Calculated properties

r2SCAN+D3(BJ) gives tetragonal IrPtZnZr in I4̄m2 a density of states within about 0.2 eV of the Fermi level of 0.289 states/eV per atom and a mean Fermi velocity of 7.852 10⁵ m/s.

vdW-DF-cx predicts that trigonal Ca₂O₃Sc in P3̄m1 has a formation energy of -3.1 eV/atom.

r2SCAN predicts that monoclinic Ni₂Se₄V in C2/m has a states at the Fermi level of 0.35 per eV per atom.

r2SCAN+rVV10 gives a LiI(110) (Fm3̄m)/Ba₃W₂O₉(011̄2) (R3̄c) junction a work of separation of 0.73 J/m², a shortest distance across of 1.86 Å and an interface dipole of 0.86 eV.